First-principles data

r2SCAN with HSE06 band edges predicts that a Mn_{Ge} center in rutile germanium oxide has a zero-phonon energy for hole capture at a centre of charge -1 of 3.20 eV, a relaxation energy for hole capture in charge state -1 of 0.97 eV, a mean phonon energy ħω for hole capture at q = -1 of 88 meV, a lower bound to the Huang-Rhys S factor for hole capture at a centre in charge state -1 of 11.0 and an emission peak energy for radiative hole capture in charge state -1 of 2.23 eV. r2SCAN with HSE06 band edges gives a Cl_{O} center in Al7GaO12 [R-3, no. 148] (site (0.0, 0.16, 0.25), multiplicity 18, Wyckoff letter f) a zero-phonon energy for hole capture at a centre of charge 0 of 5.82 eV, a relaxation energy for hole capture in charge state 0 of 1.73 eV, a mean phonon energy ħω for hole capture at q = 0 of 72 meV, a lower bound to the Huang-Rhys S factor for hole capture at a centre in charge state 0 of 24.1, a classical barrier for nonradiative hole capture in charge state 0 of 2.43 eV and an emission peak energy for radiative hole capture in charge state 0 of 4.10 eV. r2SCAN with HSE06 band edges gives substitutional Sm on the Mg site in B2 C2 Mg1 [Cmce] (site 8f at 0 0.22 0.49) a zero-phonon energy for hole capture at a centre of charge 0 of 1.38 eV, a relaxation energy for hole capture in charge state 0 of 0.17 eV, a mean phonon energy ħω for hole capture at q = 0 of 79 meV, a lower bound to the Huang-Rhys S factor for hole capture at a centre in charge state 0 of 2.1, a classical barrier for nonradiative hole capture in charge state 0 of 2.20 eV and an emission peak energy for radiative hole capture in charge state 0 of 1.21 eV. r2SCAN+rVV10 with HSE06 band edges gives a V_{Br} center in Br5Cs2Rb3 [C2/m, no. 12] (2d site at (0, 0.5, 0.5)) a zero-phonon energy for hole capture at a centre of charge 0 of 4.62 eV, a relaxation energy for hole capture in charge state 0 of 1.05 eV, an emission peak energy for radiative hole capture in charge state 0 of 3.57 eV and a photoluminescence linewidth at room temperature for recombination of a valence-band hole with the defect in charge state 0 of 0.55 eV. r2SCAN with HSE06 band edges gives a V_{F} center in barium zinc fluoride [Cmc2_1, no. 36] (on the 4a site, fractional coordinates 0, 0.47, 0.36) a zero-phonon energy for hole capture at a centre of charge -1 of 4.74 eV, a relaxation energy for hole capture in charge state -1 of 2.25 eV, a mean phonon energy ħω for hole capture at q = -1 of 32 meV, a lower bound to the Huang-Rhys S factor for hole capture at a centre in charge state -1 of 69.4, a classical barrier for nonradiative hole capture in charge state -1 of 0.69 eV and an emission peak energy for radiative hole capture in charge state -1 of 2.50 eV. r2SCAN with HSE06 band edges predicts that interstitial H in NaSn2(PO4)3 [R-3c] has a zero-phonon energy for hole capture at a centre of charge -1 of 3.46 eV and a relaxation energy for hole capture in charge state -1 of 2.59 eV. r2SCAN with HSE06 band edges gives a V_{O} center in calcite-type magnesium carbonate a ZPL (e⁻ capture at q = +1) of 4.32 eV, a Franck–Condon shift for electron capture at charge +1 of 1.96 eV, an average phonon energy for electron capture in charge state +1 of 109 meV, a lower-bound estimate of the Huang–Rhys parameter S for electron trapping in charge state +1 of 18.0, a classical activation energy for non-radiative electron capture by a centre of charge +1 of 0.71 eV and a vertical emission energy for radiative electron capture by the +1 state of 2.35 eV. r2SCAN+rVV10 with HSE06 band edges predicts that a V_{Ti} center in O3SnTi [P2_1/m, no. 11] (remark: further charges may be stable) has a ZPL (e⁻ capture at q = 0) of 2.23 eV, a Franck–Condon shift for electron capture at charge 0 of 1.17 eV, an average phonon energy for electron capture in charge state 0 of 42 meV, a classical activation energy for non-radiative electron capture by a centre of charge 0 of 0.24 eV, a vertical emission energy for radiative electron capture by the 0 state of 1.06 eV and a 300 K emission peak width (FWHM) for capture of a CBM electron by the 0 charge state of 0.64 eV. r2SCAN with HSE06 band edges predicts that a Ti_{Ta} center in M'-lutetium orthotantalate has a ZPL (e⁻ capture at q = 0) of 4.58 eV, a Franck–Condon shift for electron capture at charge 0 of 1.17 eV, an average phonon energy for electron capture in charge state 0 of 54 meV, a lower-bound estimate of the Huang–Rhys parameter S for electron trapping in charge state 0 of 21.5, a classical activation energy for non-radiative electron capture by a centre of charge 0 of 2.50 eV and a vertical emission energy for radiative electron capture by the 0 state of 3.41 eV. r2SCAN with HSE06 band edges predicts that a Fe_{Li} center in Li4O5Se [C2/c, no. 15] (site (0.2, 0.34, 0.15), multiplicity 8, Wyckoff letter f) (remark: further charges may be stable) has a ZPL (e⁻ capture at q = +2) of 3.02 eV, a Franck–Condon shift for electron capture at charge +2 of 0.77 eV, an average phonon energy for electron capture in charge state +2 of 78 meV, a lower-bound estimate of the Huang–Rhys parameter S for electron trapping in charge state +2 of 9.8, a classical activation energy for non-radiative electron capture by a centre of charge +2 of 1.65 eV and a vertical emission energy for radiative electron capture by the +2 state of 2.25 eV. r2SCAN with HSE06 band edges predicts that interstitial F in SrVO2(SeO3)F [Pbca] has a zero-phonon energy for hole capture at a centre of charge -1 of 2.66 eV, a relaxation energy for hole capture in charge state -1 of 1.66 eV, an emission peak energy for radiative hole capture in charge state -1 of 1.00 eV and a photoluminescence linewidth at room temperature for recombination of a valence-band hole with the defect in charge state -1 of 0.75 eV. r2SCAN with HSE06 band edges gives a C_{N} center in orthorhombic AsCa3N a zero-phonon energy for hole capture at a centre of charge -1 of 0.91 eV, a relaxation energy for hole capture in charge state -1 of 0.36 eV, a mean phonon energy ħω for hole capture at q = -1 of 38 meV, a lower bound to the Huang-Rhys S factor for hole capture at a centre in charge state -1 of 9.4, a classical barrier for nonradiative hole capture in charge state -1 of 0.21 eV and an emission peak energy for radiative hole capture in charge state -1 of 0.55 eV. r2SCAN+rVV10 with HSE06 band edges gives an Al_{Sb} center in CsPo2Sb [P2_1/c, no. 14] a zero-phonon energy for hole capture at a centre of charge +1 of 0.52 eV, a relaxation energy for hole capture in charge state +1 of 0.44 eV, a mean phonon energy ħω for hole capture at q = +1 of 3 meV, a lower bound to the Huang-Rhys S factor for hole capture at a centre in charge state +1 of 170.5 and a classical barrier for nonradiative hole capture in charge state +1 of 0.00 eV. r2SCAN+rVV10 with HSE06 band edges gives interstitial Li in Cs2LiScCl6 [R-3m] (remark: further charges may be stable) a zero-phonon energy for hole capture at a centre of charge 0 of 4.03 eV, a relaxation energy for hole capture in charge state 0 of 0.81 eV, a mean phonon energy ħω for hole capture at q = 0 of 36 meV, a lower bound to the Huang-Rhys S factor for hole capture at a centre in charge state 0 of 22.7, a classical barrier for nonradiative hole capture in charge state 0 of 3.19 eV and an emission peak energy for radiative hole capture in charge state 0 of 3.22 eV. r2SCAN with HSE06 band edges gives Sr on La's site in Sr2LaGaO5 [Fmmm] a ZPL (e⁻ capture at q = 0) of 4.15 eV, a Franck–Condon shift for electron capture at charge 0 of 1.22 eV, an average phonon energy for electron capture in charge state 0 of 39 meV, a lower-bound estimate of the Huang–Rhys parameter S for electron trapping in charge state 0 of 31.2, a classical activation energy for non-radiative electron capture by a centre of charge 0 of 1.76 eV and a vertical emission energy for radiative electron capture by the 0 state of 2.93 eV. r2SCAN with HSE06 band edges gives a Ta_{Zr} center in zirconium diphosphate [Pnnm, no. 58] (remark: further charges may be stable; The perfect crystal gains by a distortion that a defect or a carrier set off in another calculation, so it is probably unstable at 0 K, and these numbers are for the undistorted form) a zero-phonon energy for hole capture at a centre of charge 0 of 4.76 eV, a relaxation energy for hole capture in charge state 0 of 1.12 eV, a mean phonon energy ħω for hole capture at q = 0 of 123 meV, a lower bound to the Huang-Rhys S factor for hole capture at a centre in charge state 0 of 9.1, a classical barrier for nonradiative hole capture in charge state 0 of 2.97 eV and an emission peak energy for radiative hole capture in charge state 0 of 3.64 eV. r2SCAN with HSE06 band edges predicts that an iron dopant on a cerium site in fluorite CeO2 (remark: further charges may be stable) has a ZPL (e⁻ capture at q = 0) of 2.09 eV, a Franck–Condon shift for electron capture at charge 0 of 0.96 eV, an average phonon energy for electron capture in charge state 0 of 55 meV, a classical activation energy for non-radiative electron capture by a centre of charge 0 of 0.34 eV, a vertical emission energy for radiative electron capture by the 0 state of 1.14 eV and a 300 K emission peak width (FWHM) for capture of a CBM electron by the 0 charge state of 0.61 eV. HSE predicts that a V_{Mg} center in chalcopyrite magnesium germanium diarsenide has a ZPL (e⁻ capture at q = -1) of 0.96 eV, a Franck–Condon shift for electron capture at charge -1 of 0.23 eV, an average phonon energy for electron capture in charge state -1 of 21 meV, a lower-bound estimate of the Huang–Rhys parameter S for electron trapping in charge state -1 of 11.0, a classical activation energy for non-radiative electron capture by a centre of charge -1 of 0.56 eV and a vertical emission energy for radiative electron capture by the -1 state of 0.72 eV. r2SCAN+rVV10 with HSE06 band edges gives a Co_{Mg} center in zincblende magnesium selenide (remark: further charges may be stable) a ZPL (e⁻ capture at q = +1) of 3.20 eV, a Franck–Condon shift for electron capture at charge +1 of 0.35 eV, an average phonon energy for electron capture in charge state +1 of 34 meV, a lower-bound estimate of the Huang–Rhys parameter S for electron trapping in charge state +1 of 10.2, a classical activation energy for non-radiative electron capture by a centre of charge +1 of 5.87 eV and a vertical emission energy for radiative electron capture by the +1 state of 2.85 eV. HSE gives a Co_{B} center in hexagonal boron nitride a ZPL (e⁻ capture at q = +1) of 4.37 eV, a Franck–Condon shift for electron capture at charge +1 of 0.43 eV, an average phonon energy for electron capture in charge state +1 of 115 meV, a lower-bound estimate of the Huang–Rhys parameter S for electron trapping in charge state +1 of 3.7, a classical activation energy for non-radiative electron capture by a centre of charge +1 of 9.13 eV and a vertical emission energy for radiative electron capture by the +1 state of 3.94 eV. r2SCAN with HSE06 band edges predicts that a Ge_{Al} center in krieselite (Al2F2GeO4) has a zero-phonon energy for hole capture at a centre of charge -1 of 5.09 eV, a relaxation energy for hole capture in charge state -1 of 1.70 eV, a mean phonon energy ħω for hole capture at q = -1 of 61 meV, a lower bound to the Huang-Rhys S factor for hole capture at a centre in charge state -1 of 27.7, a classical barrier for nonradiative hole capture in charge state -1 of 1.69 eV and an emission peak energy for radiative hole capture in charge state -1 of 3.39 eV. r2SCAN with HSE06 band edges predicts that a Ca_{La} center in Ca2LaNbO6 [R3, no. 146] has a ZPL (e⁻ capture at q = 0) of 4.32 eV, a Franck–Condon shift for electron capture at charge 0 of 1.18 eV, an average phonon energy for electron capture in charge state 0 of 51 meV, a lower-bound estimate of the Huang–Rhys parameter S for electron trapping in charge state 0 of 23.1, a classical activation energy for non-radiative electron capture by a centre of charge 0 of 2.08 eV and a vertical emission energy for radiative electron capture by the 0 state of 3.14 eV. r2SCAN with HSE06 band edges gives vanadium incorporated on the Cu sublattice in CuGaSTe [Cc, no. 9] a zero-phonon energy for hole capture at a centre of charge 0 of 1.37 eV, a relaxation energy for hole capture in charge state 0 of 0.12 eV, an emission peak energy for radiative hole capture in charge state 0 of 1.25 eV and a photoluminescence linewidth at room temperature for recombination of a valence-band hole with the defect in charge state 0 of 0.18 eV. r2SCAN with HSE06 band edges predicts that Ge on P's site in Ag2Cd3P10 [R3m] (site 3a at 0 0 0.53) has a ZPL (e⁻ capture at q = 0) of 0.97 eV, a Franck–Condon shift for electron capture at charge 0 of 0.17 eV, an average phonon energy for electron capture in charge state 0 of 35 meV, a lower-bound estimate of the Huang–Rhys parameter S for electron trapping in charge state 0 of 4.7, a classical activation energy for non-radiative electron capture by a centre of charge 0 of 0.98 eV and a vertical emission energy for radiative electron capture by the 0 state of 0.80 eV.